| formula | symmetry | theory | result |
|---|---|---|---|
| hexagonal SnFe3 | - | r²SCAN | isochoric molar heat capacity at 50 K 26.4 J/(mol K); isochoric molar heat capacity at 100 K 62.4 J/(mol K); isochoric molar heat capacity at 200 K 87.2 J/(mol K); isochoric molar heat capacity at 298 K 94.0 J/(mol K); isochoric molar heat capacity at 600 K 98.4 J/(mol K); isochoric molar heat capacity at 1000 K 99.2 J/(mol K) |
| IrPtZn6 | Pmm2 | r²SCAN | energy above hull (E_hull) 14 meV per atom; cohesive energy 3.05 eV/atom; DOS at EF 0.29 per eV per atom; γ_band 5.44 mJ/(mol K²); ρ_calc 11.67 g cm⁻³; formation energy with SOC -0.330 eV/atom |